First-principles data

| compound | space group | system | theory | surface electron affinity χ [eV] |
|---|---|---|---|---|
| Fe2TiO5 | Cmcm | (110) surface, ending in 2 O over O, from the bulk band edges | r2SCAN+U | 3.90 |